Computed values

WC predicts that cubic SrLi<sub>3</sub> [Pm-3m] (remark: doubtful: it includes the strain energy of another functional's geometry) has an energy of mixing from Sr and Li in the Fm-3m structure of 105.7 meV/atom.